Calculated properties

When YPtGe (space group Pnma, orthorhombic) is calculated with DFT (r2SCAN), the reflectivity (450 nm) is 38 %, the reflectivity (550 nm) is 43 %, the reflectivity (633 nm) is 43 % and the reflectivity (650 nm) is 43 %.

When NbNi14Sn (space group P4/mmm, tetragonal) is calculated with DFT (r2SCAN), the net spin moment with SOC is 6.12 μB per formula unit.

When TaW (space group C2/m) is calculated with DFT (r2SCAN), the C_abs/V of a small sphere in water (400–700 nm) is 13 μm²/μm³ and the C_abs/V of a small sphere in water (700–1350 nm) is 5.2 μm²/μm³.

When ordered MgHf0.5Zr1.5In3 (space group I4mm, tetragonal) (at 1.5 GPa) is calculated with DFT (PBEsol) (remark: without LO-TO splitting), the highest-frequency Γ mode without LO–TO splitting is 236 cm-1.

When Sc2LaAl9 (space group R-3m, rhombohedral) is calculated with DFT (PBEsol), the incompressibility is 84 GPa.

We ran r2SCAN+D3(BJ) on RbBaCO3F (space group P-6m2) and found that its lowest Γ-point phonon frequency excluding acoustic modes (imaginary reported as negative) is 26.64 cm-1, its average high-frequency dielectric constant is 2.317, its mean long-wavelength refractive index is 1.522 and its birefringence Δn (n_e − n_o) is -0.104.

We ran DFT (PBEsol) on Sn2PbSiO8 (space group Imm2, orthorhombic) and found that its lowest Γ-point phonon frequency excluding acoustic modes (imaginary reported as negative) is 69.05 cm-1.

We ran DFT (r2SCAN) on MoCoP2 (space group P6_3/mmc, hexagonal) and found that its phonon energy at which the cumulative resistivity at 77 K reaches 50% of its total is 15 meV.

We ran DFT (r2SCAN) on Os2TiAl (space group P63/mmc) and found that its volume is 16 Å³/atom.

We ran DFT (r2SCAN) on LiSi2B (space group P4_2/nmc, tetragonal) and found that its incompressibility is 109 GPa.

We ran optB86b-vdW on L12 Mn3Ge and found that its magnetic moment is 1.3 μ_B/atom. Experimentally, Mn3Ge (D0_22, I4/mmm) has a saturation moment per atom of 0.23 μB (298 K, composition Mn3.4Ge).

We ran SevenNet-0 (machine-learned potential) on Rh3Ag2Cu2 (space group I4mm, tetragonal) and found that its volume is 15 Å³/atom.

When OsSe2Cl12 (space group Fdd2, orthorhombic) is calculated with r2SCAN+rVV10, the volume is 25 Å³/atom.

When ZnIn2Te4 (space group I-4) is calculated with r2SCAN+rVV10, the Zn RMS displacement per axis at 0 K is 0.051 Å, the In RMS displacement per axis at 0 K is 0.043 Å and the Te RMS displacement per axis at 0 K is 0.042 Å.

When ordered AlP0.75As0.25 (space group R3m, rhombohedral) (-1.5% biaxial strain in the (0001) plane, other dimensions held) is calculated with DFT (r2SCAN), the mean nearest-neighbour (NN) spacing is 2.360 Å, the distance from phosphorus to the closest atom in its first coordination shell is 2.354 Å and the distance from phosphorus to the furthest atom in its first coordination sphere is 2.358 Å.

When YScZn6 (space group P4/mmm) is calculated with DFT (LDA), the D(E) averaged from about 0.2 eV below to about 0.2 eV above E_F is 0.296 states/eV per atom.

When La3GeS6 (space group Cmc2_1, orthorhombic) is calculated with r2SCAN+rVV10 (remark: has imaginary modes), the most negative vibrational frequency of the lattice is -81 cm-1.

When ordered PbCdS0.5Se1.5 (space group R3m, rhombohedral) is calculated with HSEsol, the calculated band gap E_g is 0.9 eV.

When InAu2Sb (space group R-3m, rhombohedral) (+2.4% uniaxial strain along [1-100], other dimensions held) is calculated with DFT (PBEsol), the lowest Γ-point phonon frequency excluding acoustic modes (imaginary reported as negative) is 70.96 cm-1.

When HPbSeCl (space group C2/m) (+3% biaxial strain in the (001) plane) is calculated with r2SCAN+rVV10, the lowest Γ-point phonon frequency excluding acoustic modes (imaginary reported as negative) is 29.88 cm-1.

When FePt5Cu2 (space group I4/mmm, tetragonal) is calculated with DFT (r2SCAN), the iron 3d density of states at the Fermi energy per eV per iron atom is 0.38, the platinum 5d density of states at the Fermi energy per eV per platinum atom is 0.53 and the copper 3d density of states at the Fermi energy per eV per copper atom is 0.20.

When SnSe2 (space group I-42d, tetragonal) (at 300 K) is calculated with r2SCAN+rVV10, the 50% quantile of the κ_L-weighted phonon frequency distribution for a 100 nm grain size is 34 cm-1 and the 90% quantile of the κ_L-weighted phonon frequency distribution for a 100 nm grain size is 92 cm-1.

When Au2SnS3 (space group Cmc21) is calculated with r2SCAN+rVV10 shifted to the HSE06 gap, the calculated absorption onset energy minus bandgap is 0.52 eV, the direct absorption edge (α = 10 μm⁻¹) is 3.14 eV, the direct-transition absorption coefficient α(589 nm) is 0.053 per μm and the theoretical maximum power conversion efficiency of a 0.5 μm thick solar cell from direct absorption is 10.4 %.

When BeAlCrSe4 (space group Imma, orthorhombic) is calculated with DFT (PBEsol), the mass per unit volume is 5.10 g cm⁻³ and the energy above the lowest-energy combination of other phases is 24 meV/atom.

When a C-for-O substitution (C_O) (next to 1 Rh) in Ba3CaRh2O9 (space group P-3m1, trigonal) (1 in 18) is calculated with DFT (r2SCAN), the substitution energy E_sub is 5.4 eV.

We ran DFT (r2SCAN) on AcAuSbH (space group P3m1, trigonal) and found that its formation enthalpy is -0.9 eV per atom.

When ordered Hg0.125Cd0.875Te (space group F-43m, cubic) (at 300 K) is calculated with r2SCAN+rVV10, the phonon thermal conductivity is 1.8 W/(m K), the κ_L (isotopically pure) is 1.8 W/(m K), the lattice thermal conductivity at a crystallite size of 100 nm is 1.2 W/(m K), the thermal diffusivity due to phonons is 1.5 mm²/s, the C_V per unit volume is 1.17 MJ/(m³ K) and the C_v-weighted anharmonic phonon linewidth as % of frequency is 3.4.

We ran DFT (r2SCAN) on NaSr2DyF8 (space group I-4m2, tetragonal) and found that its average electron effective mass is 0.55 m_0.

When VMnIr6 (space group P4/mmm, tetragonal) is calculated with DFT (r2SCAN), the reflectivity (450 nm) is 68 %, the reflectivity (550 nm) is 68 %, the reflectivity (633 nm) is 67 % and the reflectivity (650 nm) is 67 %.

We ran r2SCAN+rVV10 with HSE06 band edges on SiTe2 (10-10)/YTaO4 (010) (remark: this method failed a lab check: a barrier's change between two metals on one substrate) and found that its φ_Bn is 1.60 eV and its φ_Bp is 4.03 eV.

When Ni2ZnGa (space group P4/mmm) is calculated with DFT (r2SCAN), the calculated band gap E_g is 0.0 eV.

When Ca3NiCu2Al6 (space group R-3m, rhombohedral) is calculated with DFT (r2SCAN), the C11 is 147 GPa, the C12 is 36.7 GPa, the C13 is 47.1 GPa, the C33 is 158 GPa, the C44 is 60.0 GPa and the C14 is 1.0 GPa.